At the HSE06+SOC level, mobile electrons in tetragonal Ca3Al2O6 [I4/mmm, No. 139] shows a 300 K Seebeck coefficient when doped to 1e+18 carriers per cubic centimeter of -429 μV/K, a 300 K Seebeck coefficient when doped to 1e+19 carriers per cubic centimeter of -238 μV/K, a 300 K Seebeck coefficient when doped to 1e+20 carriers per cubic centimeter of -96 μV/K and a 300 K Seebeck coefficient when doped to 1e+21 carriers per cubic centimeter of -43 μV/K.
At the r²SCAN+SOC level, mobile electrons in rhombohedral Zn4Se3S [R3m, No. 160] shows a 300 K Seebeck coefficient when doped to 1e+18 carriers per cubic centimeter of -251 μV/K, a 300 K Seebeck coefficient when doped to 1e+19 carriers per cubic centimeter of -92 μV/K and a 300 K Seebeck coefficient when doped to 1e+20 carriers per cubic centimeter of -25 μV/K.
At the HSE06+SOC level, p-type conduction in triclinic SrS2O7 [P-1, No. 2] (remark: The holes are so heavy that they may hop rather than move in bands, which the calculation assumes) shows a 300 K Seebeck coefficient when doped to 1e+18 carriers per cubic centimeter of 788 μV/K, a 300 K Seebeck coefficient when doped to 1e+19 carriers per cubic centimeter of 590 μV/K, a 300 K Seebeck coefficient when doped to 1e+20 carriers per cubic centimeter of 391 μV/K and a 300 K Seebeck coefficient when doped to 1e+21 carriers per cubic centimeter of 191 μV/K.
At the r²SCAN+SOC level, p-type conduction in cubic Li2MgPb [Fm-3m, No. 225] (remark: The undoped crystal's own electrons and holes change the coefficient by 10 μV/K or more up to 10²¹ per cm³ at 300 K, up to 10²¹ at 600 K and up to 10²¹ at 900 K, and the second set's often at heavier doping and lower temperature too. Those values hang on the overlap, and on giving electrons and holes the same relaxation time. r2SCAN can close a real gap. HSE06 gives these bands no gap) shows a 300 K Seebeck coefficient when doped to 1e+18 carriers per cubic centimeter of 2 μV/K, a 300 K Seebeck coefficient when doped to 1e+19 carriers per cubic centimeter of 2 μV/K, a 300 K Seebeck coefficient when doped to 1e+20 carriers per cubic centimeter of 2 μV/K and a 300 K Seebeck coefficient when doped to 1e+21 carriers per cubic centimeter of 2 μV/K.